DFT results

With DFT (r2SCAN), we obtain for orthorhombic Rh$_{4}$SbSn (space group Cmcm, No. 63) an interband ε$_{2}$ at 0.5 eV of 42, an interband ε$_{2}$ at 0.75 eV of 43, an interband ε$_{2}$ at 1 eV of 37, an interband ε$_{2}$ at 1.25 eV of 38, an interband ε$_{2}$ at 1.5 eV of 37 and an interband ε$_{2}$ at 2 eV of 29. With DFT (r2SCAN), we obtain for orthorhombic CuRuZr$_{4}$ (space group Cmmm, No. 65) an interband ε$_{2}$ at 0.5 eV of 64, an interband ε$_{2}$ at 0.75 eV of 57, an interband ε$_{2}$ at 1 eV of 47, an interband ε$_{2}$ at 1.25 eV of 47, an interband ε$_{2}$ at 1.5 eV of 35 and an interband ε$_{2}$ at 2 eV of 26. Calculations on Cs4AgSb2Cl12 (space group R-3m) with r²SCAN+rVV10 yield an interband ε$_{2}$ at 3 eV of 0.43 and an interband ε$_{2}$ at 5 eV of 3.7. Calculations on monoclinic Er$_{2}$Mo$_{3}$Si$_{4}$ (space group P2$_{1}$/c, No. 14) with DFT (r2SCAN) yield an interband ε$_{2}$ at 3 eV of 16 and an interband ε$_{2}$ at 5 eV of 10.